{"compound": "Ca4Ga8Sn3Ge", "space_group": "I4/mmm", "method": "PET-MAD-S 1.6 (machine-learned potential)", "unit cell volume (32 atoms) [Å³]": 695.6, "volume per atom [Å³]": 21.74}
{"compound": "Ni2Cu3Al3", "space_group": "P-62m", "method": "revTPSS", "unit cell volume (Z = 1) [Å³]": 97.78, "volume per atom [Å³]": 12.22}
{"compound": "alpha-alumina", "space_group": "R-3c", "method": "HSE06+D3", "cell volume (hexagonal axes) [Å³]": 249.0, "number of formula units Z": 6}
{"compound": "double perovskite Sr2CoNbO6", "space_group": "Fm-3m", "method": "DFT-r2SCAN", "cell volume V (Z = 4) [Å³]": 467.6}
{"compound": "orthorhombic Ge1 Hf1 O6 Ta1", "space_group": "Imm2", "method": "DFT-r2SCAN", "conventional cell volume [Å³]": 184.0, "number of atoms in the cell": 18, "volume per atom [Å³]": 10.22}
{"compound": "RbPdH3", "space_group": "Pm-3m", "method": "DFT-r2SCAN", "volume of the conventional unit cell (Z = 1) [Å³]": 58.30}
{"compound": "tetragonal Ba1 Bi2 Cu2", "space_group": "P4/nmm", "method": "r²SCAN+rVV10", "unit cell volume (Z = 2) [Å³]": 251.5}
{"compound": "Al6NAs5", "space_group": "R3", "method": "DFT-HSE06", "volume of the unit cell (hexagonal axes, Z = 3) [Å³]": 721.2}
{"compound": "rhombohedral Gd1 Ir1 O6 Sr2", "space_group": "R-3", "method": "PBE+U", "volume of the unit cell (hexagonal axes) [Å³]": 433.2, "number of formula units Z": 3}
{"compound": "Ba3La4O9", "space_group": "R-3", "method": "MACE-MPA-0 (machine-learned potential)", "volume of the unit cell (hexagonal axes, 48 atoms) [Å³]": 970.4}
{"compound": "hexagonal tantalum", "space_group": "P6/mmm", "method": "DFT-r2SCAN", "volume of the conventional unit cell (7 atoms) [Å³]": 130.6}
{"compound": "MnBrCl", "space_group": "Pmn21", "method": "r²SCAN+U+rVV10", "volume of the conventional unit cell (6 atoms) [Å³]": 145.5}
{"compound": "Ge2Sb2Te5", "space_group": "P1", "method": "DFT-PBE", "unit cell volume (Z = 1) [Å³]": 289.1, "volume per atom [Å³]": 32.12}
{"compound": "scheelite-type lutetium orthovanadate", "method": "PBE+U", "unit-cell volume (Z = 4) [Å³]": 282.1, "volume per atom [Å³]": 11.76}
{"compound": "NaSn2As2", "space_group": "R-3m", "method": "r²SCAN+rVV10", "conventional cell volume (hexagonal axes) [Å³]": 381.8, "number of atoms in the cell": 15}
{"compound": "MoIr5Al4", "space_group": "P4/mmm", "method": "DFT-r2SCAN", "cell volume (10 atoms) [Å³]": 136.7}